Formula & Symmetry & Method & Result \\
\hline
BaPdAg2In & Imm2 & r2SCAN & energy above hull 81 meV/atom; cohesive energy 3.22 eV/atom; states at Fermi level 0.48 per eV per atom; unenhanced Sommerfeld coefficient 5.70 mJ/(mol K²); density 7.74 g/cm³ \\
BaCuAgSb2 & P4/nmm & r²SCAN+rVV10 & energy above hull 0.0 meV/atom; cohesive energy 3.61 eV/atom; states at Fermi level 0.35 per eV per atom; unenhanced Sommerfeld coefficient 4.05 mJ/(mol K²); density 7.40 g/cm³; formation energy with spin-orbit coupling -0.590 eV/atom \\